Simulation summary

We ran optPBE-vdW on SrAg₂SnS₃Se in P2₁, monoclinic (remark: doubtful: it includes the strain energy of another functional's geometry) and found that its relative energy E_rel (reference: P1 ordering) is -0.967 meV atom⁻¹.